Calculated properties

When NiTiO₃ in P1 is calculated with r2SCAN+U, the elastic shear modulus is 89.9 GPa, the Young's modulus is 235 GPa, the ν is 0.30, the density is 5.07 g/cm3, the bulk modulus −V(∂P/∂V) is 199 GPa and the universal anisotropy is 0.06. As measured, NiTiO3 (hexagonal, R-3) has a density of 5 g/cm³ (298 K).

When Bi₂FeGaO₆ in Pc is calculated with r2SCAN+U (remark: without LO-TO splitting), the top zone-centre optical mode is 674 1/cm.

When substitutional Eu on the Sr site in orthorhombic Sr₂ScGaO₅ (growth conditions giving the lowest defect formation energy) is calculated with r2SCAN with HSE06 band edges, the formation energy for E_F in the middle of the band gap is -0.10 eV.

We ran r²SCAN on TiRu₇O₁₆ in Immm and found that its elongation ratio of the Wulff shape is 1.21, its flatness of the Wulff construction is 1.062, its Wulff-averaged surface energy is 1.31 J/m^2, its energy of formation for a particle 5 nanometres in size is -1.320 eV per atom and its Wulff shape sphericity Ψ is 0.88.